First-principles data

## wurtzite AlN, Zn_Al-Zn_Al complex
DFT (r2SCAN) results
pairing energy ((Zn_Al–Zn_Al)^{+1} formed from Zn_Al^{0} + Zn_Al^{+1}, > 0 is attractive): 0.26 eV
pairing energy ((Zn_Al–Zn_Al)^{0} formed from Zn_Al^{0} + Zn_Al^{0}, > 0 is attractive): 0.20 eV
pairing energy ((Zn_Al–Zn_Al)^{-1} formed from Zn_Al^{-1} + Zn_Al^{0}, > 0 is attractive): 0.29 eV
pairing energy ((Zn_Al–Zn_Al)^{-2} formed from Zn_Al^{-1} + Zn_Al^{-1}, > 0 is attractive): -0.63 eV